Calculations on antipovite (Cu₅O₂(PO₄)₂) with r2SCAN+U+rVV10 yield a magnetic moment of 0.00 μB per formula unit.
Calculations on antimony mononitride (P2₁3) with r2SCAN+rVV10 yield a net magnetic moment of 0.00 μB/formula unit.
Calculations on thortveitite-type dimanganese diphosphate with DFT-HSE06 (remark: other calculations of this phase find no net moment) yield a total magnetic moment per formula unit of 10.00 μ_B.
With DFT-r2SCAN, we obtain for Hf1 Mn6 Si6 (P6/mmm) a total magnetic moment per formula unit of 0.00 μB.
Calculations on TaNiGa (Imma) with DFT-r2SCAN yield a total magnetic moment of 0.23 μB per formula unit.
With DFT (LDA), we obtain for Br2 Cl4 K1 Ni1 Sb1 (C2) (remark: another spin order may be lower) a total magnetic moment of 2.00 μB per formula unit.
With DFT-PBEsol, we obtain for Co5 Ga1 (C2/m) a total spin moment of 6.90 μB/formula unit.
Calculations on 1T-vanadium(IV) telluride (P3̄m1) with rev-vdW-DF2 (remark: other calculations of this phase find no net moment) yield a total magnetic moment of 0.76 μB/formula unit.